Computed values

At the PBEsol level, CrTi2N [#166] shows a DOS within ~0.2 eV of EF of 0.872 states/eV per atom, an average band velocity magnitude at EF of 2.453 10⁵ m/s, a spin polarization P close to the Fermi level of -11.86 %, a second-order elastic constant C11 of 366.3 GPa, a second-order elastic constant C12 of 123.2 GPa and a second-order elastic constant C13 of 102.9 GPa.
According to EAM (force field), the (010) surface plane of Al4CoTi [#38] (film 5.9 angstroms in thickness) has an E_surf of 1.2 J m⁻².
According to r²SCAN, CsNO2 [#152] has a calculated min. direct gap of 2.95 eV.
At the r2SCAN+rVV10 level, Pn-3m SiC2N4 (100)/Fm-3m CaO (100) shows a separation work of 1.41 J m⁻², a shortest nearest-neighbour distance across the interface of 1.66 Å and an interface dipole of 4.06 eV.
At the r2SCAN+rVV10 level, BiNa2RbCl6 [#146] shows a NN Bi–Cl separation of 2.69 Å, a NN Na–Cl separation of 2.73 Å and a NN Rb–Cl separation of 3.17 Å.
At the r²SCAN level, In3Ir2Ba [#63] shows a Ba 5p orbital occupancy per atom of 5.9, a barycentre of the filled part of the Ba 5p band referenced to the Fermi energy of -14.02 eV, an Ir 5d orbital occupancy per atom of 8.2, a barycentre of the filled part of the Ir 5d band referenced to the Fermi energy of -2.33 eV, an In 5s orbital occupancy per atom of 1.2 and a barycentre of the filled part of the In 5s band referenced to the Fermi energy of -6.15 eV.
At the r2SCAN+rVV10 level, ZrAgBr6 [#12] shows an E_f of -1.1 eV/atom.
At the r2SCAN+rVV10 with HSE06 band edges level, the C2/m SrBi2O4 (100)/I41/amd Mg2NF (001) heterojunction shows a hole barrier from the film into the substrate of -1.16 eV and an electron barrier from the substrate into the film of -1.30 eV.
According to r2SCAN with spin–orbit coupling, holes in the valence band of BaS [#221] has a maximum PF/τ at 300 K of 22 ×10¹⁰ W/(m K² s), a maximum PF/τ at 600 K of 67 ×10¹⁰ W/(m K² s) and a maximum PF/τ at 900 K of 110 ×10¹⁰ W/(m K² s).
At the r2SCAN+rVV10 level, C12H17N3O2S [#7] shows a convex hull distance ΔE_hull of 205 meV/atom, a cohesive energy Ec of 4.60 eV/atom and a density of 1.35 g/cm3.
At the r²SCAN level, AgBa2Si3 [#69] shows a worst-axis ρ0λ of 198 ×10⁻¹⁶ Ω m².
According to PBEsol, AgBaSeF [#129] has an average volume per atom of 21 Å³/atom.
At the r²SCAN level, SnPdBaSi2 [#107] shows a Sn 5p orbital occupancy per atom of 2.9, a barycentre of the filled part of the Sn 5p band referenced to the Fermi energy of -3.18 eV, a Si 3p orbital occupancy per atom of 2.9 and a barycentre of the filled part of the Si 3p band referenced to the Fermi energy of -3.04 eV.
At the r²SCAN level, WYN3 [#40] shows a mean longitudinal optical phonon energy of 64 meV.
At the r2SCAN+rVV10 level, Pr7C3Br10 [P-1] shows a Pr 5d orbital occupancy per atom of 1.9, a barycentre of the filled part of the Pr 5d band referenced to the Fermi energy of -3.70 eV, a C 2p orbital occupancy per atom of 3.1, a barycentre of the filled part of the C 2p band referenced to the Fermi energy of -4.28 eV, a Br 4p orbital occupancy per atom of 5.3 and a barycentre of the filled part of the Br 4p band referenced to the Fermi energy of -5.24 eV.
At the r²SCAN level, tetragonal Fe3B [#82] (calculated at 300 K) shows a wavenumber below which modes carry 50% of the heat in a polycrystal with 100 nm grains of 111 cm^-1 and a wavenumber below which modes carry 90% of the heat in a polycrystal with 100 nm grains of 221 cm^-1.
At the revTPSS level, interstitial F in Pt3Si [C2/m] shows an interstitial fluorine binding energy of -0.52 eV, a partial atomic volume of a single added F atom of 11.7 Å^3 and a ΔM_tot of the cell on adding one F atom of 0.00 Bohr magnetons.
According to r2SCAN with spin–orbit coupling, CdI2-type SnSe2 (remark: The undoped crystal's own electrons and holes change the coefficient by 10 μV/K or more up to 10¹⁸ per cm³ at 600 K and up to 10¹⁹ at 900 K, and the second set's often at heavier doping and lower temperature too. Those values, of which some even have their sign reversed, hang on the gap, and on giving electrons and holes the same relaxation time. r2SCAN usually makes a gap too narrow. HSE06 gives these bands a gap of 1.21 eV) has an intrinsic Saa(600 K) of -512 uV/K, an intrinsic Saa(900 K) of -369 uV/K, an intrinsic Seebeck coefficient along the c axis at 600 K of -88 uV/K and an intrinsic Seebeck coefficient along the c axis at 900 K of -66 uV/K.
According to r2SCAN+rVV10 shifted to the HSE06 gap, PdCdRbBr6 [#5] has a principal index of refraction at λ = 589 nm with vibration direction 24° from c of 2.18, a n(589 nm) at 27° from the a axis of 2.22 and a principal refractive index at 589 nm approximately along b* of 2.31.
According to r2SCAN+U, the (001) surface plane of α-CoSO4 (terminated by half a plane of Co, with O beneath, from the bulk band edges) has a surface ionization potential (IP) of 6.5 eV.
According to r²SCAN, Sn2NbLa [#12] has a magnetization M of 0.0 μB per atom.
According to SOGGA, Ni4Co [#71] has an E_f of 0.0 eV/atom.
According to HSE06, ZnErCsSe3 [#63] has an electronic contribution to the dielectric constant of 4.93, a n of 2.22, a birefringence of 0.282, an optical reflectivity at photon energies below Eg of 0.143 and an αe of 23.6 Å³ per formula unit.
At the r2SCAN+U level, CoCrO4 [Pnma] shows a convex hull distance ΔE_hull of 63 meV/atom and a density of 3.88 g/cm3. When CoCrO4 (phase not stated) is measured, the density is 4 g/cm³ (298 K).